DFT results

lutetium lead iodide Lu<sub>2</sub>PbI<sub>2</sub> (#166) by r2SCAN+rVV10 → unit-cell volume (hexagonal axes, Z = 3) 504.9 Å³
Nb<sub>2</sub>YRb<sub>2</sub>CsO<sub>8</sub> (#164) by r²SCAN → unit-cell volume (Z = 1) 269.4 Å³
TiRh<sub>7</sub> intermetallic (#225) by GGA-PBEsol → unit-cell volume (Z = 4) 435.2 Å³
CoCu<sub>7</sub>Pd intermetallic (#44) by MACE-MPA-0 (machine-learned potential) → unit-cell volume (18 atoms) 222.3 Å³
aluminum selenide (#109) by WC → unit-cell volume (20 atoms) 552.8 Å³
In<sub>2</sub>SmO<sub>4</sub>Cl (#123) by GGA-PBEsol → unit-cell volume 123.7 Å³, number of atoms in the cell 8
K2SrCr2O8 (R-3m) by SOGGA → unit-cell volume (hexagonal axes) 572.9 Å³, number of formula units Z 3
PdPb<sub>4</sub> intermetallic (#68) by GGA-PBEsol → unit-cell volume 537.1 Å³, number of formula units Z 4
trogtalite (cobalt diselenide) by rev-vdW-DF2 → unit-cell volume (12 atoms) 195.5 Å³, volume per atom 16.29 Å³
AgSr<sub>3</sub>AsO<sub>6</sub> (#167) by HSE → unit-cell volume (hexagonal axes, 66 atoms) 918.1 Å³, volume per atom 13.91 Å³
PbAl (R-3m) by GGA-PBEsol → unit-cell volume (hexagonal axes, 6 atoms) 146.8 Å³
FeNiSi4 (P4/mmm) by r²SCAN → unit-cell volume 75.72 Å³, number of formula units Z 1
PdTa2Te6 (C2/m) by rVV10 → unit-cell volume (18 atoms) 512.6 Å³
MgZrRhAl (F-43m) by HSE → unit-cell volume 263.3 Å³, number of formula units Z 4
cobalt nickel germanide Co<sub>2</sub>NiGe<sub>2</sub> (#51) by r²SCAN → unit-cell volume 122.7 Å³, number of atoms in the cell 10
V5Al (Cmmm) by MS-B86bl → unit-cell volume (12 atoms) 164.4 Å³, volume per atom 13.70 Å³